Computed values

| crystal | space group | theory | remark | result |
|---|---|---|---|---|
| strontium peroxide | C2/c | BEEF-vdW | - | unit cell volume (Z = 4) 191.3 Å³ |
| Ag1 Au1 In1 Ni1 | F-43m | r²SCAN | - | unit cell volume 262.3 Å³; number of atoms in the cell 16 |
| O8 Sc1 Si2 Ta1 | I-4m2 | r²SCAN | - | unit cell volume (Z = 2) 248.4 Å³ |
| hexagonal gadolinium(III) oxide | P-3m1 | PBEsol | - | unit cell volume 69.37 Å³; number of atoms in the cell 5 |
| bismuth tantalate | I41/amd | PBE | - | unit cell volume (24 atoms) 388.0 Å³ |
| O3 Pb1 Tc1 | Cmc21 | r²SCAN | - | unit cell volume 550.8 Å³; number of atoms in the cell 40 |
| NaLi5O6 | Cm | r²SCAN | - | unit cell volume (24 atoms) 225.2 Å³ |
| double perovskite barium zinc tungstate | - | MS2 | - | unit cell volume 532.0 Å³; number of atoms in the cell 40; volume per atom 13.30 Å³ |
| Ag2 Sr1 Te2 | I4/mmm | PBEsol | - | unit cell volume 265.0 Å³; number of atoms in the cell 10 |
| Ir7 Rh1 | Fm-3m | GFN1-xTB (tight binding) | - | unit cell volume 482.1 Å³; number of formula units Z 4 |
| Ge3 Ir6 Si3 Zr1 | P-6m2 | PBEsol | - | unit cell volume 197.4 Å³; number of atoms in the cell 13 |
| C3H9ClSi | P21/m | rVV10 | doubtful: two programs disagree under rVV10 | unit cell volume 298.2 Å³; number of atoms in the cell 28 |
| Mo1 Re1 S2 Se2 | Pm | rev-vdW-DF2 | - | unit cell volume (6 atoms) 114.3 Å³; volume per atom 19.05 Å³ |
| ordered Hf0.5Ti0.5Sb0.5P0.5 | P-3m1 | r²SCAN | - | unit cell volume 154.3 Å³; number of atoms in the cell 8; volume per atom 19.29 Å³ |
| calcite-type magnesium carbonate | - | optB88-vdW | - | unit cell volume (hexagonal axes) 282.3 Å³; number of formula units Z 6 |
| Cr1 Mo2 Pt8 W1 | I4/mmm | r²SCAN | - | unit cell volume 361.2 Å³; number of formula units Z 2; volume per atom 15.05 Å³ |
| bcc gold | - | EAM (force field) | - | unit cell volume 34.51 Å³; number of atoms in the cell 2 |
| ordered Mg0.2Hg0.8S0.8Se0.2 | R3m | PET-OMat-S (machine-learned potential) | - | unit cell volume (hexagonal axes) 807.2 Å³; number of atoms in the cell 30 |
| β-cobalt | - | PBEsol | - | unit cell volume (4 atoms) 41.79 Å³ |
| L12 TiPd3 | Pm-3m | PBEsol | - | unit cell volume (4 atoms) 57.90 Å³ |
| Au1 Ni2 Sn4 | R-3m | r²SCAN | - | unit cell volume (hexagonal axes) 413.5 Å³; number of atoms in the cell 21 |
| Bi1 Te3 Y4 | Pm-3m | PBEsol | - | unit cell volume (Z = 1) 229.1 Å³; volume per atom 28.64 Å³ |
| Cs1 H1 Se1 Si1 | C2/m | r2SCAN+rVV10 | - | unit cell volume 417.0 Å³; number of formula units Z 4; volume per atom 26.06 Å³ |
| SrCaHf2O6 | P4/mmm | SevenNet-0 (machine-learned potential) | - | unit cell volume 140.2 Å³; number of atoms in the cell 10; volume per atom 14.02 Å³ |
| Ag1 Cu4 | I4/mmm | PBEsol | - | unit cell volume (10 atoms) 124.4 Å³ |
| Cd1 Li2 Se4 Si1 | I-4 | HSE06 | - | unit cell volume (16 atoms) 389.4 Å³ |
| Al2 Mg2 Si1 | P2/m | PBEsol | - | unit cell volume 89.08 Å³; number of atoms in the cell 5 |
| ordered AgAl0.75Ga0.25Te2 | Cm | PBEsol | - | unit cell volume (32 atoms) 965.6 Å³ |
| Fe1 Mn2 Mo1 O6 | R3 | r²SCAN | - | unit cell volume (hexagonal axes, 30 atoms) 323.4 Å³; volume per atom 10.78 Å³ |
| Be2 Cu1 Ir1 | Fm-3m | r²SCAN | - | unit cell volume (Z = 4) 163.2 Å³; volume per atom 10.20 Å³ |
| Ti3Se | Cmcm | HSE06 | - | unit cell volume (Z = 4) 256.8 Å³ |
| SrAu2GeS2Se2 | C2 | r²SCAN | - | unit cell volume 417.4 Å³; number of formula units Z 2 |